r2SCAN+rVV10 gives Co2Se3S (No. 12) a bulk resistivity times mean free path along the axis where the product is largest of 30.0 ×10⁻¹⁶ Ω m². hybrid DFT (HSE06) predicts that SbGa4PAs4 (No. 160) (external pressure of 2 GPa) has a calculated E_gap of 0.00 eV.